We ran SevenNet-l3i5 (machine-learned potential) on IrCo$_{5}$ (#12) and found that its cell volume V is 139.3 Å³ and its number of formula units Z is 2.